{"formula": "RbIn4", "sg": "I4/mmm", "xc": "r²SCAN", "incompressibility [GPa]": 31}
{"formula": "Y3MgRh2", "sg": "P4/mmm", "xc": "r²SCAN", "Mg-site Vzz [×10²¹ V/m²]": 0.53, "magnesium electric field gradient (EFG) asymmetry parameter": 0.00, "absolute value of eQV_zz/h at the magnesium nucleus [MHz]": 2.54, "highest Mg NQR frequency [MHz]": 0.763, "Rh-site Vzz [×10²¹ V/m²]": -1.43, "rhodium electric field gradient (EFG) asymmetry parameter": 0.00}
{"formula": "SrNiPdZn", "sg": "R3m", "xc": "r²SCAN", "volume [Å³/atom]": 20.7}
{"formula": "Ir2TiGe", "sg": "I4/mmm", "xc": "r²SCAN", "incompressibility [GPa]": 255}
{"formula": "C9H4BrN3S2", "sg": "P21/c", "xc": "r²SCAN+rVV10", "Br-site Vzz [×10²¹ V/m²]": 76.4, "bromine electric field gradient (EFG) asymmetry parameter": 0.13, "absolute value of eQV_zz/h at the bromine nucleus [MHz]": 570, "highest Br NQR frequency [MHz]": 286}
{"formula": "ordered Mg0.2Cd0.8S", "sg": "I-4", "case": "lithium atom occupying a magnesium lattice site", "xc": "r²SCAN+rVV10 with HSE06 band edges", "zero-phonon transition energy for electron capture by the q = 0 defect [eV]": 2.14, "reorganization energy for electron capture by the q = 0 defect [eV]": 0.61, "⟨ħω⟩ (e⁻ capture, initial q = 0) [meV]": 22, "S (Huang–Rhys, lower bound) for e⁻ capture at q = 0": 27.1, "classical NMP barrier (e⁻ capture, initial charge state 0) [eV]": 0.96, "peak emission energy Eem for electron capture at charge 0 (if radiative) [eV]": 1.53}
{"formula": "LaB2O4Cl", "sg": "P-1", "case": "at 300 K", "xc": "r²SCAN", "κL [W m⁻¹ K⁻¹]": 3.8, "isotopically pure lattice thermal conductivity [W m⁻¹ K⁻¹]": 4.0, "lattice thermal conductivity at a crystallite size of 100 nm [W m⁻¹ K⁻¹]": 3.3, "thermal diffusivity due to phonons [mm²/s]": 1.9, "constant-volume volumetric heat capacity ρc_v [MJ/(m³ K)]": 1.97, "anharmonic linewidth/frequency (heat-capacity-weighted, %)": 2.5}
{"formula": "Tm3Os", "sg": "Pnma", "xc": "r²SCAN", "volume [Å³/atom]": 25.0}
{"formula": "Ca2CoIr2", "sg": "Immm", "xc": "r²SCAN + spin-orbit coupling", "Co orbital magnetic moment (spin quantization axis along c) [μB]": 0.082}
{"formula": "Cs2Ce2PaSe6", "sg": "C2/m", "xc": "r²SCAN+rVV10 shifted to the HSE06 gap", "refractive index n for 589 nm light polarised normal to (001)": 2.15, "refractive index at 589 nm for light polarized along b": 2.44, "refractive index along the a axis at 589 nm": 2.46}
{"formula": "ZnMnO3", "sg": "Pnma", "xc": "r²SCAN+U", "local magnetic moment on Mn [μB]": 2.64}
{"formula": "SrTa2N4", "sg": "Cmcm", "case": "holes", "xc": "HSE06 + spin-orbit coupling", "S at carrier concentration 1e+18 cm⁻³ and T = 300 K [uV/K]": 609, "S at carrier concentration 1e+19 cm⁻³ and T = 300 K [uV/K]": 413, "S at carrier concentration 1e+20 cm⁻³ and T = 300 K [uV/K]": 232, "S at carrier concentration 1e+21 cm⁻³ and T = 300 K [uV/K]": 87}
{"formula": "AgMg3(CO3)4", "sg": "C2", "case": "at 300 K", "xc": "r²SCAN", "κL [W m⁻¹ K⁻¹]": 3.7, "isotopically pure lattice thermal conductivity [W m⁻¹ K⁻¹]": 3.7, "lattice thermal conductivity at a crystallite size of 100 nm [W m⁻¹ K⁻¹]": 2.9, "thermal diffusivity due to phonons [mm²/s]": 1.5, "constant-volume volumetric heat capacity ρc_v [MJ/(m³ K)]": 2.53, "anharmonic linewidth/frequency (heat-capacity-weighted, %)": 2.0}
{"formula": "Pt6AgAu", "sg": "P4/mmm", "case": "1 + 1 superlattice", "xc": "r²SCAN", "formation enthalpy [eV per atom]": 0.03}
{"formula": "ZnCr5Se8", "sg": "C2/m", "xc": "r²SCAN", "maximum atomic magnetic moment μ_max [μB]": 3.36, "spontaneous magnetization [T]": 0.66, "absolute value of the spin polarization at EF [%]": 100, "energy of the lowest non-ferromagnetic order relative to the ferromagnetic state [meV per magnetic atom]": 8}
{"formula": "α-PbO2-type SnO2", "sg": "Pbcn", "case": "+5.4% shear strain between [010] and [100]", "xc": "r²SCAN", "static εr": 12.0, "expt.": "unstrained SnO2 (P42/mnm): static permittivity = 12.5"}
{"formula": "Cu6S2Se", "sg": "I4/mmm", "xc": "PBEsol+U", "incompressibility [GPa]": 102}
{"formula": "Ca2IrGe2", "sg": "P4/mbm", "xc": "r²SCAN", "formation enthalpy [eV per atom]": -0.70}
{"formula": "InAlTe3", "sg": "P21/m", "xc": "r²SCAN", "lowest q = 0 optical phonon frequency ν_opt (minus sign if imaginary) [cm⁻¹]": 20.27}
{"formula": "Sc3InS6", "sg": "R3", "xc": "r²SCAN shifted to the HSE06 gap", "static index of refraction (electronic only)": 2.65, "ε_inf": 7.01, "real part of the complex refractive index at 589 nm": 2.90, "birefringence Δn at long wavelengths": 0.004, "Δn at 589 nm": 0.016, "E_onset (direct absorption, α = 1/μm) [eV]": 2.84}
{"formula": "LiBe4P3", "sg": "R-3m", "xc": "HSE", "theoretical smallest direct band-gap energy Eg,dir [eV]": 2.71, "D_calc [g/cm3]": 2.13, "E_compound − E_competing phases [meV atom⁻¹]": 19}
{"formula": "face-centered tetragonal In", "case": "vacancy-mediated indium self-diffusion, path: the easiest", "xc": "r²SCAN on a learned potential's paths", "activation barrier for hopping [eV]": 0.18}
{"formula": "FeAgZn4", "sg": "P4/mmm", "xc": "r²SCAN", "spontaneous magnetization [T]": 0.38, "Fermi-level spin polarization [%]": -17}
{"formula": "YRhGe", "sg": "Pnma", "xc": "r²SCAN", "shear modulus of elasticity [GPa]": 61, "Young's modulus [GPa]": 157}